KLiV₂O₆ in C2/c | HSE06 hybrid DFT | calculated bandgap: 4.6 eV
Mg2Ga9Al in P4/mmm | r2SCAN meta-GGA | absorptive part of the interband relative permittivity at 0.5 eV: 194 | absorptive part of the interband relative permittivity at 0.75 eV: 149 | absorptive part of the interband relative permittivity at 1 eV: 119 | absorptive part of the interband relative permittivity at 1.25 eV: 67 | absorptive part of the interband relative permittivity at 1.5 eV: 40 | absorptive part of the interband relative permittivity at 2 eV: 18
Mn₂FeGa in Fm3̄m | r2SCAN meta-GGA | absorptive part of the interband relative permittivity at 0.5 eV: 73 | absorptive part of the interband relative permittivity at 0.75 eV: 43 | absorptive part of the interband relative permittivity at 1 eV: 42 | absorptive part of the interband relative permittivity at 1.25 eV: 33 | absorptive part of the interband relative permittivity at 1.5 eV: 23 | absorptive part of the interband relative permittivity at 2 eV: 17
R3̄m Bi₂Se₃(0001)/P3̄m1 Ge₂As₂Te₅(0001) interface | r2SCAN+rVV10 | interface separation energy: 0.33 J m⁻² | shortest interatomic distance across the interface: 3.75 Å
silicon diphosphide in Pnnm | r2SCAN meta-GGA | root mean square Fermi velocity: 8.14 10⁵ m/s | intraband plasma frequency for a-axis polarisation: 3.80 eV | ωp,b: 2.63 eV | ħω_p,c: 4.28 eV
MnFe₂ in I4/mmm | r2SCAN meta-GGA | g(EF): 0.58 per eV per atom
Ba3ZnSe4 in R-3c, +0.8% uniaxial strain along [0001] | B1WC | optical absorption threshold at 10 per micron: 3.521 eV | reflectance (589 nm): 16.46 % | real refractive index (589 nm): 2.365 | extinction coefficient k at 589 nm: 0.000 | real refractive index (193 nm): 2.368 | extinction coefficient k at 193 nm: 1.855
Sr₂CaAl₉ in R3̄m | r2SCAN meta-GGA | absolute value of eQV_zz/h at the calcium nucleus: 0.855 MHz | highest nuclear quadrupole resonance frequency of calcium: 0.183 MHz
ZnMnGa₄S₈ in C2, at a temperature of 300 K | r2SCAN meta-GGA | median free path ℓ of the phonons that carry heat: 140 nm | thermal-conductivity-weighted median phonon group velocity: 2.7 km s⁻¹ | median lifetime of heat-carrying phonons: 48 ps
amorphous La56Sr19Zr17Ti8 oxide | r2SCAN+rVV10 (remark: a learned potential made the glass) | constant-volume specific heat (harmonic approximation, 500 K): 0.424 kJ/(kg K) | constant-volume specific heat (harmonic approximation, 600 K): 0.433 kJ/(kg K)
MgO in Fm-3m, Na on Mg's site next to a vacancy of O | PBE0 | donor level (0/+1) above Ev: 3.51 eV | acceptor level (-1/0) above Ev: 4.81 eV
Cs₃K₂PuF₉ in P3̄m1 | r2SCAN meta-GGA | Pu-site μ_spin magnitude (incl. SOC): 3.34 μ_B | net spin moment with SOC: 3.84 μB per formula unit